PbAcInCl6 (P42nm)
functional: r2SCAN+rVV10
mean net atomic charge of Pb from Bader analysis: 1.37 e
mean net atomic charge of In from Bader analysis: 0.83 e
mean net atomic charge of Ac from Bader analysis: 2.27 e
mean net atomic charge of Cl from Bader analysis: -0.74 e

Ca6P3O (Cmc21)
functional: r2SCAN+rVV10
mean net atomic charge of Ca from Bader analysis: 1.39 e
mean net atomic charge of P from Bader analysis: -2.27 e
mean net atomic charge of O from Bader analysis: -1.56 e

VCo2Pt2 (Cmcm)
functional: r²SCAN
mean net atomic charge of V from Bader analysis: 1.29 e
mean net atomic charge of Co from Bader analysis: 0.22 e
mean net atomic charge of Pt from Bader analysis: -0.86 e

NiNbO4 (C2/m)
functional: r2SCAN+U
mean net atomic charge of Ni from Bader analysis: 1.52 e
mean net atomic charge of Nb from Bader analysis: 2.83 e
mean net atomic charge of O from Bader analysis: -1.09 e

MgCd3S4 (P-43m)
functional: r2SCAN+rVV10
mean net atomic charge of Mg from Bader analysis: 1.67 e
mean net atomic charge of Cd from Bader analysis: 0.93 e
mean net atomic charge of S from Bader analysis: -1.12 e

C15 GdAl2
functional: r²SCAN
mean net atomic charge of Gd from Bader analysis: 1.15 e
mean net atomic charge of Al from Bader analysis: -0.58 e

La8Au2Si (C2/m)
functional: r²SCAN
mean net atomic charge of La from Bader analysis: 0.79 e
mean net atomic charge of Au from Bader analysis: -2.14 e
mean net atomic charge of Si from Bader analysis: -2.07 e

YScSe2 (R3m)
functional: r²SCAN
mean net atomic charge of Y from Bader analysis: 1.70 e
mean net atomic charge of Sc from Bader analysis: 1.50 e
mean net atomic charge of Se from Bader analysis: -1.60 e